Calculations on Ca₈ScIn₁₅O₃₂ (#166) with r2SCANh yield a cell volume (hexagonal axes) of 2369 Å³ and a number of formula units Z of 3.
With DFT-r2SCAN, we obtain for Ca₄VO₅ (#166) a unit cell volume (hexagonal axes, Z = 6) of 770.4 Å³.
With PET-OMat-S (machine-learned potential), we obtain for Ag₈Al (#139) a volume of the unit cell of 314.9 Å³ and a number of formula units Z of 2.
Calculations on stannite Cu₂ZnSiTe₄ with HSEsol yield a conventional cell volume (Z = 2) of 415.0 Å³.
With r2SCAN+rVV10, we obtain for Cs2S3O6 (C2/c) a unit cell volume (Z = 4) of 852.3 Å³.
Calculations on HgAu₄Ge₂S₇ (#9) with DFT-r2SCAN yield a unit cell volume of 1297 Å³, a number of formula units Z of 4 and a volume per atom of 23.16 Å³.
With DFT-r2SCAN, we obtain for SrAc₂ThO₆ (#164) a unit cell volume of 171.8 Å³, a number of atoms in the cell of 10 and a volume per atom of 17.18 Å³.
Calculations on PtSnO (#166) with r2SCAN+rVV10 yield a unit-cell volume (hexagonal axes, Z = 9) of 519.5 Å³.
Calculations on Sr₃Al₃Si₂VO₁₄ (#150) with DFT-r2SCAN yield a volume of the unit cell (23 atoms) of 284.5 Å³ and a volume per atom of 12.37 Å³.
With DFT-r2SCAN, we obtain for AuScS2 (R-3m) a cell volume (hexagonal axes) of 273.0 Å³ and a number of formula units Z of 3.
With MACE-MPA-0 (machine-learned potential), we obtain for CaCuSe2 (P4/mmm) a unit cell volume (4 atoms) of 93.69 Å³.
With DFT-PBEsol, we obtain for AsSb (P4/mmm) a volume of the conventional unit cell of 48.70 Å³ and a number of formula units Z of 1.